Computed values

With PBEsol, we obtain for NaOsF6 [C2, No. 5] a unit cell volume of 238.3 Å³, a number of atoms in the cell of 16 and a volume per atom of 14.89 Å³. Calculations on Cu3FeS4 [I-42m, No. 121] with PBE yield a unit cell volume (16 atoms) of 284.5 Å³. With r2SCAN+D3(BJ)-ATM, we obtain for Ag2SnSe3 [Cmc2_1, No. 36] a unit cell volume (Z = 4) of 660.0 Å³. With mBEEF, we obtain for BaPb3 [Pm-3m, No. 221] a conventional cell volume of 132.0 Å³ and a number of atoms in the cell of 4. With HSE06, we obtain for Mg3SiO4F2 [P-1, No. 2] a unit cell volume of 203.2 Å³ and a number of formula units Z of 2. With HSE06, we obtain for TiMoN2 [P-6m2, No. 187] a cell volume V (4 atoms) of 38.08 Å³. Calculations on TiPdNi2Si4 [Pm, No. 6] with revPBE yield a unit cell volume (8 atoms) of 112.4 Å³. Calculations on RbCdSbBr5Cl [P1, No. 1] with PBEsol yield a unit-cell volume of 326.3 Å³ and a number of atoms in the cell of 9. Calculations on wurtzite cadmium(II) sulfide [P6_3mc, No. 186] with PBE+D3(BJ) yield a cell volume V of 100.9 Å³ and a number of formula units Z of 2. Calculations on Li3LaAs2 [P-3m1] with LDA yield a unit cell volume (6 atoms) of 109.0 Å³. With PET-OMat-S (machine-learned potential), we obtain for Nb3V3Fe2 [R3m] a cell volume V (hexagonal axes) of 344.7 Å³ and a number of atoms in the cell of 24. With r2SCAN, we obtain for PdAu8Sn2 [Immm, No. 71] a conventional cell volume (22 atoms) of 419.1 Å³.